Calculated properties

DFT-r2SCAN predicts that tetragonal strontium platinum zinc arsenide Sr2Pt4ZnAs3 (space group P-4m2, tetragonal) has a bare Drude plasma energy of 4.16 eV, a lowest principal unscreened plasma frequency of 3.40 eV, a lowest plasmon energy ħω_pl of 14.20 eV, a localized surface plasmon resonance quality factor −ε1/ε2 at 633 nm of 0.05, an opaque-surface solar absorptance α_sol of 46 % and a VLT (10 nm film) of 33 %.